Computed values

| crystal | symmetry | functional | remark | total magnetic moment [μB per formula unit] |
|---|---|---|---|---|
| cubic TaWMn2 | Fm-3m, No. 225 | PBEsol | - | 0.00 |
| Ba2Cu2ZrS5 | C2/m | r2SCAN | - | 0.00 |
| rhombohedral lutetium oxybromide (LuOBr) | R-3m, No. 166 | r2SCAN+D4 | - | 0.00 |
| CaSn2 | P63/mmc | r2SCAN+rVV10 | - | 0.00 |
| orthorhombic zinc tin nitride (ZnSnN2) | Pmc21, No. 26 | r2SCAN | - | 0.00 |
| monoclinic CdVGeO5 | C2/c, No. 15 | r2SCAN | another spin order may be lower | 1.00 |
| hexagonal CaCd2Sb2 | P63/mmc, No. 194 | r2SCAN+rVV10 | - | 0.00 |
| Y3CuO6 | P-1 | r2SCAN | - | 0.00 |
| trigonal CoCr5O9 | P-3, No. 147 | r2SCAN+U | the magnetic order is undecided | 0.00 |
| rhombohedral NaTaWO6 | R3, No. 146 | r2SCAN | - | 0.00 |
| RbNbBr3Cl3 | R3 | r2SCAN+rVV10 | - | 0.00 |
| Li3AsO4 | Pmn21 | PBE | - | 0.00 |
| monoclinic Dy3NTe3 | P21/c, No. 14 | r2SCAN+rVV10 | 4f moments left out | 0.00 |
| rhombohedral Y2Au4InSn | R-3m, No. 166 | r2SCAN | - | 0.00 |
| monoclinic CaNiSnN2 | Pm, No. 6 | r2SCAN | the magnetic order is undecided | 0.64 |
| orthorhombic MnTe2O5 | Pbcn, No. 60 | r2SCAN+U | - | 0.00 |
| trigonal Rb3Bi2Cl9 | P321, No. 150 | r2SCAN | - | 0.00 |
| trigonal W2MoReSe8 | P3m1, No. 156 | LAK | another spin order may be lower | 1.00 |
| MgTi4GeN4 | P63/mmc | r2SCAN | - | 0.00 |
| GaAsO4 | I-4 | r2SCAN | - | 0.00 |
| Ti3MoS4Se2Te2 | Cm | vdW-DF | another spin order may be lower | 1.73 |
| cubic Pb2CrReO6 | Fm-3m, No. 225 | PBE | doubtful; another spin order may be lower | 1.0 |
| monoclinic GdAg11AlAs3Se16 | Pm, No. 6 | r2SCAN+rVV10 | the magnetic order is undecided | 7.00 |
| trigonal MgHfN2 | P3m1, No. 156 | r2SCAN | - | 0.00 |